Calculated properties

According to DFT-PBEsol, Al2InP2As in I-4m2 (remark: without LO-TO splitting) has a top zone-centre optical mode of 419 1/cm.
According to DFT-PBE, PbScSe2 in P4/mmm has a density of electronic states g(E) within roughly 0.4 eV on either side of the Fermi level of 0.672 states/eV per atom and a mixing energy relative to ScSe and PbSe in the Fm-3m structure of 210.8 meV atom⁻¹.
According to DFT-r2SCAN, Be3K2SiAs4 in C222 has a crystallographic density Dx of 3.52 g/cc, an energy relative to competing phases of 2 meV atom⁻¹ and an atomization energy per atom of 3.38 eV per atom.
At the rVV10 level, GeHfN2 in R-3m shows a lowest q = 0 optical phonon frequency ν_opt (minus sign if imaginary) of -150.9 1/cm.